First-principles data

When a neutral O-site vacancy in 1:2 ordered perovskite Ba3CoNb2O9 (6i site at (0.17, 0.83, 0.68), O-rich conditions) is calculated with r2SCAN+U, the formation energy is 5.97 eV.
We ran HSE06 hybrid DFT on a neutral Cr-site vacancy in Ta4Cr3 (P6/mmm, no. 191) (28-atom supercell, Cr-rich conditions) (remark: doubtful: it includes the strain energy of another functional's geometry) and found that its formation energy is 2.96 eV.
When a neutral Ag interstitial in Y3AgIn3Ge2 (P31m) (27-atom cell, from the pure elements) is calculated with GGA-PBEsol, the formation energy is 2.72 eV.
When a neutral Sr interstitial in SrSnS3 (Cmcm) (30-atom cell, from the pure elements) is calculated with PET-OMAD-S+D3(BJ) (machine-learned potential), the formation energy is -0.61 eV.
We ran HSE06 hybrid DFT on a neutral Hf vacancy in Ca2HfTaN4 (P2/m) (32-atom cell, from the pure elements) (remark: doubtful: it includes the strain energy of another functional's geometry) and found that its formation energy is 4.38 eV.
We ran r2SCAN meta-GGA on a neutral Al-on-Sc antisite in ScAg3Al2 (P63/mmc) (36-atom cell, from the pure elements) and found that its formation energy is 1.93 eV.
We ran HSE06 hybrid DFT on a neutral O-site vacancy (4-fold site) in Ca2IrO4 (Cmmm, no. 65) (relative to the pure elements, supercell of 28 atoms) (remark: doubtful: it includes the strain energy of another functional's geometry) and found that its formation energy is 3.36 eV.
We ran GGA-PBEsol on a neutral S-site vacancy (site 2 of 4) in Pb2CdSnS4 (Pmm2, no. 25) (relative to the pure elements, supercell of 32 atoms) and found that its formation energy is 2.25 eV.
We ran PET-OMat-S (machine-learned potential) on a neutral In vacancy in AuCu2In (I-4m2) (36-atom cell, from the pure elements) and found that its formation energy is 1.02 eV.
When a neutral Ta vacancy in ZrTiTa2Si8 (Amm2) (36-atom cell, from the pure elements) is calculated with SevenNet-l3i5 (machine-learned potential), the formation energy is 2.28 eV.
When a neutral Ag-site vacancy (site 2 of 3) in Mg4Ag3In (P4/mmm, no. 123) (relative to the pure elements, supercell of 64 atoms) is calculated with HSE06 hybrid DFT (remark: doubtful: it includes the strain energy of another functional's geometry), the formation energy is 0.71 eV.
We ran AM05 on a neutral Sn-site vacancy (next to 6 Te) in Sn3Ge3STe5 (P1, no. 1) (relative to the pure elements, supercell of 24 atoms) (remark: doubtful: it includes the strain energy of another functional's geometry) and found that its formation energy is 0.55 eV.
We ran MS-PBEl on neutral interstitial S in Cu5Si2S7 (C2, no. 5) (relative to the pure elements, supercell of 28 atoms) (remark: doubtful: it includes the strain energy of another functional's geometry) and found that its formation energy is 2.44 eV.
We ran rev-vdW-DF2 on a neutral Sn-site vacancy in PbSn2S2Se (P21, no. 4) (relative to the pure elements, supercell of 24 atoms) (remark: doubtful: it includes the strain energy of another functional's geometry) and found that its formation energy is 1.37 eV.
When a neutral Li-site vacancy (6-fold site) in Li4RuH6 (R-3c, no. 167) (relative to the pure elements, supercell of 44 atoms) is calculated with r2SCAN meta-GGA, the formation energy is 2.83 eV.
When a neutral O-site vacancy (site 1 of 10) in TaNbV2O10 (P1, no. 1) (relative to the pure elements, supercell of 28 atoms) is calculated with r2SCAN+D3(BJ) (remark: doubtful: it includes the strain energy of another functional's geometry), the formation energy is 1.90 eV.